First-principles data

Ga3Y (R-3m) | r2SCAN meta-GGA | electronic DOS at the Fermi energy 0.27 per eV per atom
In2Ru8Sc5Zr (P2/m) | r2SCAN+SOC (remark: doubtful: it includes the strain energy of another functional's geometry) | enthalpy of formation -0.51 eV per atom
In8PAs3Sb4 (R3m) | PET-MAD-S 1.6 (machine-learned potential) (remark: metallic, and in good metals electrons carry most of the heat; the lattice part leaves out scattering by electrons, so may be too high) | lowest zone-center optical phonon frequency (negative if imaginary) 20.17 cm^-1 | average κ_L at 300 K 8.680 W m⁻¹ K⁻¹ | in-plane (⊥ c) lattice thermal conductivity at 300 K 9.263 W m⁻¹ K⁻¹ | c-axis lattice thermal conductivity at 300 K 7.514 W m⁻¹ K⁻¹ | isotropic average of the lattice thermal conductivity tensor at 300 K in the absence of isotopic disorder 8.704 W m⁻¹ K⁻¹
simple cubic barium bismuthate, at p = 6 GPa | HSE06 hybrid DFT | electronic DOS in a window of about ±0.2 eV centered on the Fermi energy 0.117 states/eV per atom
ZnLi2Si (P6_3/mmc) | r2SCAN meta-GGA | EFG asymmetry (Si) 0.00
ZnIn2SnSb4 (Fmm2) | HSEsol | calculated VBM–CBM gap 0.25 eV
NdTlS2 (R-3m), S_i center | DD-RSH-CAM (remark: further charges may be stable; 4f levels left out) | (0/2-) CTL above the VBM 1.37 eV | (0/2-) CTL below the CBM 1.02 eV
RhPdAgO4 (Imma) | r2SCAN meta-GGA | K_0 165 GPa
VNbO4 (P2_1/c) | r2SCAN+U | on-site magnetic moment m_Nb 0.04 Bohr magnetons | on-site magnetic moment m_V 1.50 Bohr magnetons
HfO2 covered by crystalline Mo3ZrN4 | r2SCAN meta-GGA (remark: a learned potential made the glass; this method failed its lab check) | gate electrode EWF 3.686 eV
hexagonal BN(0001)/hexagonal Na3Sb(0001) interface | r2SCAN+rVV10 | work per unit area to separate the interface into two free surfaces 0.25 J/m² | closest atomic contact across the interface 2.80 Å | dipole-induced potential shift at the interface -0.35 eV
Y2Se (P-3m1) | r2SCAN+rVV10 | wavelength of the dip in reflectivity 650 nm | reflectance at the dip 33 %